Within PET-MAD-S 1.6+D3(BJ) (machine-learned potential), ZnGeN2 (R-3m) (-3.6% biaxial strain parallel to (0001)) is found to have a lowest zone-center optical phonon frequency (negative if imaginary) of 123.1 1/cm, an average lattice thermal conductivity at 300 K of 13.61 W m-1 K-1, a lattice thermal conductivity perpendicular to the c axis at 300 K of 16.01 W m-1 K-1, a κ_L along the c axis at 300 K of 8.809 W m-1 K-1 and a directionally averaged lattice thermal conductivity at 300 K without isotope scattering of 14.16 W m-1 K-1.

layered LiCoO2 (R-3m) (-1% biaxial strain parallel to (10-10)) was studied in PBEsol (remark: doubtful), where its computed E_g^dir equals 1.137 eV.

Within VASP (PBEsol with hybrid band edges), SnSe grown at 700 °C with anion share 1, incorporating 30% SnS and 10^19.83 sodium atoms per cm³ is found to have a log₁₀ of the free-hole density n_h in cm⁻³ of 19.96, a log10(compensating charge concentration [cm^-3]) of 15.83, a log10 of the solubility limit in cm⁻³ of 20.47 and a dopant supersaturation of -0.275 eV.

NaN3 (C2/m) was studied in WC, where its atomic volume equals 15 Å³ per atom.

SrAgTeF (P4/nmm) was studied in r²SCANh, where its computed smallest valence-to-conduction band separation at the same k-point equals 2.39 eV, its density equals 6.26 g/cc and its energy relative to competing phases equals -21 meV per atom.

ordered AsSbSe0.5Te2.5 (Cm) was studied in PET-MAD-S 1.6 (machine-learned potential) (remark: doubtful: it includes the strain energy of another functional's geometry), where its heat of formation equals 0.0 eV per atom.

Within HSE06+D3, GaSe (P-3m1) is found to have a computed smallest valence-to-conduction band separation at the same k-point of 1.56 eV and a density of 5.23 g/cc. Experimentally, GaSe (phase not stated) has a smallest direct gap of 2.11 eV (77 K, at zone centre, electroreflectance) and a density of 5.03 g/cm³ (298 K).

Ag substituting for Cu in B2 PdCu (Pm-3m) (1 in 16) was studied in PET-OMat-S (machine-learned potential), where its substitution energy equals 0.4 eV.

OsBe2 (P63/mmc) was studied in r2SCAN, where its highest Γ-point phonon frequency without LO–TO splitting equals 781 1/cm, its lowest optic-mode frequency ω_opt,min equals 109 1/cm and its RMS phonon frequency equals 446 1/cm.

TiBH (Cmcm) was studied in r2SCAN, where its net magnetic moment μ equals 0.0 μB/atom.

Within r2SCAN, NaLi2PdAu2 (P4/mmm) is found to have a density of 9.49 g/cc, an energy relative to competing phases of 59 meV per atom, a cohesion energy of 2.93 eV per atom and a total density of states (TDOS) at E_F of 0.22 per eV per atom.

Within PBE, TaVC (P3m1) is found to have a lowest zone-center optical phonon frequency (negative if imaginary) of 176.6 1/cm.

TlAtF6 (R-3) was studied in the RPA on the volume (on PBE's orbitals), where its volume in the random-phase approximation equals 17.40 Å³ per atom.

Within PBE, La2Lu3P4 (R-3m) is found to have a net magnetic moment μ of 0.0 μB/atom.

IrO2 (P42/mnm) was studied in PBEsol, where its a equals 4.471 Å, its lattice constant c equals 3.154 Å, its density equals 11.81 g/cc, its average distance from each atom to its closest neighbor equals 1.953 Å, its shortest Ir–neighbor distance in the first coordination shell equals 1.953 Å and its maximum first-shell Ir–neighbour separation r_max equals 1.987 Å. Measurements on it find a = 4.49, c = 3.14 Å (rutile) and a density of 11.7 g/cm³.

Li3NHBr (R3m) was studied in r2SCAN, where its net magnetic moment μ equals 0.0 μB/atom.

Within PBEsol, KCaBi2O6 (Pmc21) is found to have a net magnetic moment μ of 0.0 μB/atom.

K2Ag4Se3 (C2/m) was studied in HSE06, where its computed smallest valence-to-conduction band separation at the same k-point equals 0.63 eV.

Within PBEsol, GaBAs2 (P-4m2) (remark: doubtful) is found to have an average lattice thermal conductivity at 300 K of 49.61 W m-1 K-1, a lattice thermal conductivity perpendicular to the c axis at 300 K of 54.67 W m-1 K-1 and a directionally averaged lattice thermal conductivity at 300 K without isotope scattering of 52.17 W m-1 K-1.

Within r2SCAN, PaOsB4 (Cmmm) is found to have a net magnetic moment μ of 0.0 μB/atom.

KH3PO4Cl (P21) was studied in r²SCAN+rVV10, where its computed smallest valence-to-conduction band separation at the same k-point equals 6.12 eV.

BeZnS2 (P-4m2) was studied in PBEsol, where its harmonic average of the effective mass of holes over crystal directions equals 0.432 m0, its isotropic shear modulus μ (Hill approximation) equals 46.57 GPa, its E_VRH equals 118.7 GPa, its C11 equals 157.6 GPa and its C12 equals 36.22 GPa.

Within HSE06, Rb2O2 (P63/mmc) is found to have a computed band-gap energy of 4.0 eV.

Ni2Be5 (P6/mmm) was studied in r2SCAN, where its density equals 4.58 g/cc, its energy relative to competing phases equals 130 meV per atom, its cohesion energy equals 4.24 eV per atom and its total density of states (TDOS) at E_F equals 0.43 per eV per atom.